First-principles data

1. Zn2In2GaAs3Te2 [C2]: r2SCAN+rVV10 magnetic moment per formula unit 0.00 μB